Simulation summary

According to DFT-r2SCAN, monoclinic BaCdP4O12 [P2_1/c] has an electron mass (at 6° from the normal to the ab plane) of 0.55 m_e, an electron mass (along b) of 0.56 m_e and an electron mass (at 6° from a) of 0.61 m_e.
According to DFT-r2SCAN, orthorhombic Sc4AuSbO [Cmcm] has an electrons per atom (filled shells, Sc 3d) of 1.9, a band centre from the Fermi level (filled shells, Sc 3d) of -2.25 eV, an electrons per atom (filled shells, Au 5d) of 9.5, a band centre from the Fermi level (filled shells, Au 5d) of -5.09 eV, an electrons per atom (filled shells, Sb 5s) of 1.5 and a band centre from the Fermi level (filled shells, Sb 5s) of -10.40 eV.
At the DFT-r2SCAN level, orthorhombic MgS2 [Pnnm] (constrained to the MgSe2 lattice) shows a mean distance to the nearest neighbour of 2.336 Å and a mean distance from the S site to its 4 nearest neighbours of 2.604 Å.
At the r2SCAN+rVV10 level, RbTlH2Cl4 [I422] (remark: has imaginary modes; without LO-TO splitting) shows a top optical phonon of 855 cm⁻¹.
At the r2SCAN+U level, rhombohedral TiTa3O6 [R-3] (calculated at 600 K) shows a cubic forces at classical thermal displacements percent of harmonic of 18, a four phonon percent of heat carrying phonons scattering of 4 and a tunnelling percent of conductivity of 6.
At the DFT-r2SCAN level, substitutional Ga on the Si site (site 1 of 4) in trigonal PbSi2C3 [P3m1] (site fraction 1/12) shows a reflectance at 589 nm of 27.37 %, a refractive index at 589 nm of 3.131, an extinction coefficient at 589 nm of 0.423, a refractive index at 193 nm of 3.160 and an extinction coefficient at 193 nm of 2.341.
According to GW (G0W0@r2SCAN), orthorhombic MgSiPBi [I2_12_12_1] has a calculated smallest direct gap of 0.942 eV.
At the r2SCAN+DMFT at 600 K with J = 1.2 eV and a fixed double counting level, tetragonal Mn3SbN [P-4m2] (j: 1.2, double counting: fixed, bands: r2scan, kelvin: 600) (remark: sensitive to the assumed scattering) shows a paramagnet's power factor at 600 K by DMFT of 0.0 μW/(cm K²).